We ran r2SCAN on SrMgAu (space group Pnma) and found that its average Bader volume of Sr is 20.8 Å3, its average Bader volume of Mg is 10.7 Å3 and its average Bader volume of Au is 47.4 Å3.
We ran PET-MAD-S 1.6 (machine-learned potential) on MgCdHg2Te4 (space group P4mm) and found that its heat of formation is -0.39 eV/atom.
When SrLaAsTe (space group R3m) (calculated at 300 K) is calculated with r2SCAN+rVV10, the cubic force at classical thermal amplitudes (% of harmonic) is 18, the percentage contribution of four-phonon processes to the scattering of heat-carrying phonons is 11 and the coherence contribution to lattice thermal conductivity in percent is 1.
We ran r2SCAN on Mg2GaCr3S8 (space group R-3m) (at 300 K) and found that its lattice thermal conductivity κL of an individual 100 nm crystallite along the a axis is 5.1 W/(m·K), its κL ∥ b (within one 100 nm grain) is 5.1 W/(m·K) and its phonon thermal conductivity in the c direction inside one 100 nm grain is 4.8 W/(m·K).
We ran r2SCAN+rVV10 on SrZrGeO5 (space group C2/c) and found that its heat of formation is -3.04 eV/atom.
When K3Co2Cl8 (space group P-1) is calculated with r2SCAN+U+rVV10, the distance between the nearest cobalt and chlorine atoms is 2.21 Å and the distance between the nearest potassium and chlorine atoms is 3.02 Å.
When FeTeSe (space group Pmn2_1) is calculated with r2SCAN, the selenium 4p occupation number per atom is 4.6 and the EF-referenced center of mass of the occupied Se 4p partial DOS is -3.82 eV.
We ran r2SCAN with HSE06 band edges on Ba on Cs's site in CsCdP3O9 (space group Pnma) and found that its unpaired electron number in the q = +1 state is 0.00, its unpaired electron number in the q = 0 state is 1 and its unpaired electron number in the q = -1 state is 0.00.
When CuMg14AlO16 (space group P4/mmm) is calculated with r2SCAN, the pressure coefficient of the band gap dE_g/dP is 25.7 meV/GPa, the calculated ∂Eg/∂(ln V) is -4.28 eV and the bulk modulus −V(∂P/∂V) is 167 GPa.
We ran r2SCAN on the Ca2InN(021) surface (space group Cmcm) (top layer half a plane of Ca, then N) and found that its direction-averaged surface stress (tensile positive) is 0.7 N/m.
We ran r2SCAN+DMFT at 600 K with a fixed double counting on MgTi2O4 (space group R3m) and found that its DMFT magnetic-ion character of the band-edge states (lesser of the two edge values, 0 if there is no gap or a broad band defines it) is 0.00 %.
Experiment gives Cu3Au (fcc, Fm-3m) a Young's modulus of 114.74 GPa (polycrystal). When L12 Cu3Au (space group Pm-3m) is calculated with r2SCAN, the modulus of rigidity (G) is 52 GPa and the Young's modulus E is 140 GPa.
When Hf3NbN (space group Pm-3m) is calculated with r2SCAN (remark: metallic, and in good metals electrons carry most of the heat), the B/G is 1.80, the longitudinal speed of sound is 4.94 km/s, the S-wave velocity VS is 2.79 km/s, the average sound velocity is 3.10 km/s, the T_Debye is 355 K and the minimum lattice thermal conductivity κ_min is 0.87 W/(m·K).
When the V2AlC/BeTe (001) metal-semiconductor junction is calculated with r2SCAN, the interfacial energy σ is 1.00 J/m^2.
When cadmium chloride (CdCl2) (space group R-3m) is calculated with r2SCAN+rVV10, the B/G is 2.04, the longitudinal speed of sound is 3.09 km/s, the S-wave velocity VS is 1.68 km/s, the average sound velocity is 1.88 km/s, the T_Debye is 192 K and the minimum lattice thermal conductivity κ_min is 0.42 W/(m·K).
We ran r2SCAN on Nb10Ge6C (space group P-31m) and found that its ρ_calc is 8.43 g/cc, its formation energy with respect to competing phases is -25 meV per atom, its cohesion energy is 6.19 eV/atom and its density of states at the Fermi level is 0.55 per eV per atom.